First-principles data

Calculations on amorphous Ni52W36N12 with r²SCAN (remark: a learned potential made the glass) yield a harmonic heat capacity (100 K) of 0.141 J/(g K), a harmonic heat capacity (150 K) of 0.182 J/(g K), a harmonic heat capacity (200 K) of 0.204 J/(g K), a harmonic heat capacity (250 K) of 0.218 J/(g K), a harmonic heat capacity (300 K) of 0.227 J/(g K) and a harmonic heat capacity (400 K) of 0.237 J/(g K).

Calculations on a-(Al2O3)0.418(SiO2)0.582 with r2SCAN+rVV10 (remark: a learned potential made the glass) yield a harmonic heat capacity (500 K) of 0.995 J/(g K) and a harmonic heat capacity (600 K) of 1.06 J/(g K).

Calculations on amorphous Si54Al24Y22 oxynitride with 5% N with r2SCAN+rVV10 (remark: a learned potential made the glass) yield a harmonic heat capacity (500 K) of 0.810 J/(g K) and a harmonic heat capacity (600 K) of 0.855 J/(g K).

With r2SCAN+rVV10, we obtain for a-B60C17N15H8 (2.468 g/cc) (remark: a learned potential made the glass) a harmonic heat capacity (500 K) of 1.55 J/(g K) and a harmonic heat capacity (600 K) of 1.72 J/(g K).

With r2SCAN+rVV10, we obtain for a-(SiO2)0.477(MgO)0.36(Al2O3)0.163 (remark: a learned potential made the glass) a harmonic heat capacity (100 K) of 0.264 J/(g K), a harmonic heat capacity (150 K) of 0.437 J/(g K), a harmonic heat capacity (200 K) of 0.582 J/(g K), a harmonic heat capacity (250 K) of 0.699 J/(g K), a harmonic heat capacity (300 K) of 0.793 J/(g K) and a harmonic heat capacity (400 K) of 0.928 J/(g K).

Calculations on Co66Ti12B22 metallic glass (at.%) with r²SCAN (remark: a learned potential made the glass) yield a harmonic heat capacity (100 K) of 0.226 J/(g K), a harmonic heat capacity (150 K) of 0.324 J/(g K), a harmonic heat capacity (200 K) of 0.385 J/(g K), a harmonic heat capacity (250 K) of 0.424 J/(g K), a harmonic heat capacity (300 K) of 0.450 J/(g K) and a harmonic heat capacity (400 K) of 0.480 J/(g K).

Calculations on a-(SiO2)0.56(CaO)0.341(P2O5)0.099 with r2SCAN+rVV10 (remark: a learned potential made the glass) yield a harmonic heat capacity (100 K) of 0.292 J/(g K), a harmonic heat capacity (150 K) of 0.439 J/(g K), a harmonic heat capacity (200 K) of 0.556 J/(g K), a harmonic heat capacity (250 K) of 0.651 J/(g K), a harmonic heat capacity (300 K) of 0.729 J/(g K) and a harmonic heat capacity (400 K) of 0.845 J/(g K).

Calculations on a-(Ta2O5)0.802(HfO2)0.198 with r2SCAN+rVV10 (remark: a learned potential made the glass) yield a harmonic heat capacity (500 K) of 0.344 J/(g K) and a harmonic heat capacity (600 K) of 0.356 J/(g K).

With r2SCAN+rVV10, we obtain for a-Hf0.71Al0.19Zr0.1O1.248N0.438 (remark: a learned potential made the glass) a harmonic heat capacity (500 K) of 0.353 J/(g K) and a harmonic heat capacity (600 K) of 0.366 J/(g K).

With r2SCAN+rVV10, we obtain for a-(ZnO)0.742(WO3)0.183(Ga2O3)0.075 (remark: a learned potential made the glass) a harmonic heat capacity (100 K) of 0.207 J/(g K), a harmonic heat capacity (150 K) of 0.289 J/(g K), a harmonic heat capacity (200 K) of 0.350 J/(g K), a harmonic heat capacity (250 K) of 0.395 J/(g K), a harmonic heat capacity (300 K) of 0.428 J/(g K) and a harmonic heat capacity (400 K) of 0.472 J/(g K).

Calculations on amorphous Zn67Ge25Ga8 oxide with r2SCAN+rVV10 (remark: a learned potential made the glass) yield a harmonic heat capacity (500 K) of 0.580 J/(g K) and a harmonic heat capacity (600 K) of 0.598 J/(g K).

With r2SCAN+rVV10, we obtain for amorphous Ba30Si30Zr22La18 oxide (remark: a learned potential made the glass) a harmonic heat capacity (500 K) of 0.475 J/(g K) and a harmonic heat capacity (600 K) of 0.492 J/(g K).

With r2SCAN+rVV10, we obtain for a-(ZnO)0.64(Ga2O3)0.163(ZrO2)0.198 (remark: a learned potential made the glass) a harmonic heat capacity (100 K) of 0.219 J/(g K), a harmonic heat capacity (150 K) of 0.318 J/(g K), a harmonic heat capacity (200 K) of 0.393 J/(g K), a harmonic heat capacity (250 K) of 0.448 J/(g K), a harmonic heat capacity (300 K) of 0.488 J/(g K) and a harmonic heat capacity (400 K) of 0.538 J/(g K).

Calculations on a-(SnO2)0.571(Ga2O3)0.257(Al2O3)0.171 with r2SCAN+rVV10 (remark: a learned potential made the glass) yield a harmonic heat capacity (500 K) of 0.555 J/(g K) and a harmonic heat capacity (600 K) of 0.576 J/(g K).

Calculations on a-Si58H42 (2.048 g/cc) with r2SCAN+rVV10 (remark: a learned potential made the glass) yield a harmonic heat capacity (100 K) of 0.331 J/(g K), a harmonic heat capacity (150 K) of 0.513 J/(g K), a harmonic heat capacity (200 K) of 0.673 J/(g K), a harmonic heat capacity (250 K) of 0.802 J/(g K), a harmonic heat capacity (300 K) of 0.901 J/(g K) and a harmonic heat capacity (400 K) of 1.04 J/(g K).

With r2SCAN+rVV10, we obtain for a-As42Te39Se19 (at.%) (remark: a learned potential made the glass) a harmonic heat capacity (500 K) of 0.256 J/(g K) and a harmonic heat capacity (600 K) of 0.257 J/(g K).

Calculations on a-(SiO2)0.789(La2O3)0.143(ZrO2)0.069 with r2SCAN+rVV10 (remark: a learned potential made the glass) yield a harmonic heat capacity (100 K) of 0.215 J/(g K), a harmonic heat capacity (150 K) of 0.319 J/(g K), a harmonic heat capacity (200 K) of 0.402 J/(g K), a harmonic heat capacity (250 K) of 0.469 J/(g K), a harmonic heat capacity (300 K) of 0.524 J/(g K) and a harmonic heat capacity (400 K) of 0.605 J/(g K).

With r2SCAN+rVV10, we obtain for amorphous As18Se43S39 (remark: a learned potential made the glass) a harmonic heat capacity (100 K) of 0.262 J/(g K), a harmonic heat capacity (150 K) of 0.320 J/(g K), a harmonic heat capacity (200 K) of 0.352 J/(g K), a harmonic heat capacity (250 K) of 0.372 J/(g K), a harmonic heat capacity (300 K) of 0.384 J/(g K) and a harmonic heat capacity (400 K) of 0.397 J/(g K).

Calculations on a-(HfO2)0.692(TiO2)0.209(Al2O3)0.099 with r2SCAN+rVV10 (remark: a learned potential made the glass) yield a harmonic heat capacity (500 K) of 0.406 J/(g K) and a harmonic heat capacity (600 K) of 0.422 J/(g K).

Calculations on a-(HfO2)0.701(Ta2O5)0.162(La2O3)0.136 with r2SCAN+rVV10 (remark: a learned potential made the glass) yield a harmonic heat capacity (100 K) of 0.127 J/(g K), a harmonic heat capacity (150 K) of 0.184 J/(g K), a harmonic heat capacity (200 K) of 0.228 J/(g K), a harmonic heat capacity (250 K) of 0.260 J/(g K), a harmonic heat capacity (300 K) of 0.284 J/(g K) and a harmonic heat capacity (400 K) of 0.315 J/(g K).

With r²SCAN, we obtain for amorphous Zr67Ni26Al7 (remark: a learned potential made the glass) a harmonic heat capacity (100 K) of 0.221 J/(g K), a harmonic heat capacity (150 K) of 0.266 J/(g K), a harmonic heat capacity (200 K) of 0.287 J/(g K), a harmonic heat capacity (250 K) of 0.298 J/(g K), a harmonic heat capacity (300 K) of 0.304 J/(g K) and a harmonic heat capacity (400 K) of 0.310 J/(g K).

With r2SCAN+rVV10, we obtain for amorphous C61H39 at 1.654 g/cm³ (remark: a learned potential made the glass) a harmonic heat capacity (500 K) of 1.67 J/(g K) and a harmonic heat capacity (600 K) of 1.91 J/(g K).

With r2SCAN+rVV10, we obtain for a-Ge36Sb26Se38 (at.%) (remark: a learned potential made the glass) a harmonic heat capacity (500 K) of 0.279 J/(g K) and a harmonic heat capacity (600 K) of 0.281 J/(g K).

Calculations on amorphous Si17Te56Se27 with r2SCAN+rVV10 (remark: a learned potential made the glass) yield a harmonic heat capacity (500 K) of 0.249 J/(g K) and a harmonic heat capacity (600 K) of 0.251 J/(g K).